Calculated properties

SnGe3S8 (P1) / r2SCAN / highest zone-centre vibration of the computed cell 428.1 cm⁻¹ / energy of mixing from SnS2 and GeS2 in the P21 structure -5.568 meV/atom
Au5AlBi (P4/mmm) / r2SCAN / colour CIELAB (L*) 89 / colour CIELAB (a*) 2 / colour CIELAB (b*) 8 / colour CIELAB (C*) 8
zinc-blende BePo / r2SCAN / mean longitudinal polar phonon 57 meV
TiVSi (P4/nmm) / optB88-vdW / formation energy -0.6 eV per atom
rutile SnO2 (P42/mnm), -1.5% uniaxial strain along [110] / HSE06 / calculated smallest direct gap 2.887 eV; vs experiment: unstrained SnO2 (rutile, P42/mnm): band gap 3.6 eV (direct, low temperature)
Li3Mg2TaO6 (C2/m) / r2SCAN / cohesive energy with spin-orbit coupling 5.51 eV/atom
Ti4PtIn (C2/m) / r2SCAN / calculated band gap with spin-orbit coupling 0.00 eV
In4GaB2P7 (Imm2), +2% biaxial strain in the (010) plane / PET-MAD-S 1.6+D3(BJ) (machine-learned potential) / volume 21 Å³ per atom
Ni2PdSe4 (P-1) / r2SCAN (remark: metallic, and in good metals electrons carry most of the heat) / bulk over shear modulus 2.62 / longitudinal sound speed 4.18 km/s / transverse sound speed 2.10 km/s / mean sound speed 2.36 km/s / Debye temperature 266 K / minimum lattice thermal conductivity 0.67 W/(m K)
Zr3NiPt2Al3 (P-62m) / r2SCAN / bulk modulus 161 GPa
CdSnSbP (I212121) / HSE06 + spin-orbit coupling / undoped conductivity over relaxation time (300 K) 0.0024 ×10¹⁸ per Ω m s / undoped conductivity over relaxation time (600 K) 0.11 ×10¹⁸ per Ω m s / undoped conductivity over relaxation time (900 K) 0.50 ×10¹⁸ per Ω m s
Sr3MoN4 (Pmn21) / r2SCAN / elastic constant (C44) 39.3 GPa / elastic constant (C55) 41.7 GPa / elastic constant (C66) 1.9 GPa